Computed values

SiC, vacancy-mediated antimony diffusion on the silicon sublattice, 4H, charge state -2, unpaired electrons: 1 by RPA+ on r²SCAN's orbitals (remark: The program warned of lost_moment; this method missed its lab check) -> migration barrier (at least along [1 2 0]) 2.73 eV
AlAs, boron hopping between interstitial positions, zinc-blende, charge state +1 by CCSD(T) embedded in RPA+ -> migration barrier (in all three dimensions) 0.37 eV